Calculated properties

r2SCANh run on trigonal copper scandium sulfide (CuScS2) (space group P3m1) finished: net moment per formula unit = 0.00 μB
r²SCAN run on monoclinic GeSi2S6 (space group C2/c) finished: net moment per formula unit = 0.00 μB
r²SCAN run on monoclinic strontium calcium rhenium oxide (Sr2CaReO6) (space group P21/c) (remark: the magnetic order is undecided) finished: net moment per formula unit = 1.0 μB
BEEF-vdW run on rhombohedral lithium palladium fluoride (LiPdF3) (space group R3c) finished: net moment per formula unit = 0.00 μB